Simulation summary

compound	space group	method	result
Al₁₄Sr₁₂O₃₃	P1, triclinic	DFT (r2SCAN)	conventional cell volume 940.5 Å³; number of formula units Z 1
K₂TeBr₄I₂	I4/mmm, tetragonal	DFT (LDA)	conventional cell volume 617.7 Å³; number of atoms in the cell 18
AlB₅As₆	P6̄2m, hexagonal	GFN1-xTB (tight binding)	conventional cell volume (Z = 1) 208.9 Å³
Cu₃KO₂	P3̄m1, trigonal	hybrid DFT (HSE06)	conventional cell volume 119.4 Å³; number of formula units Z 1
Sr₂OI₂	Ibam, orthorhombic	r²SCAN+rVV10	conventional cell volume (Z = 4) 625.2 Å³
ZnCu3S4	P-43m	DFT (PBEsol)	conventional cell volume 139.6 Å³; number of formula units Z 1; volume per atom 17.45 Å³
Be₁₃Pd₂LiB₂	Amm2, orthorhombic	DFT (r2SCAN)	conventional cell volume (36 atoms) 309.2 Å³; volume per atom 8.590 Å³
Pb₄Sr₁₂Po₃Te₁₃	R3m, rhombohedral	r²SCAN+rVV10	conventional cell volume (hexagonal axes, 96 atoms) 3550 Å³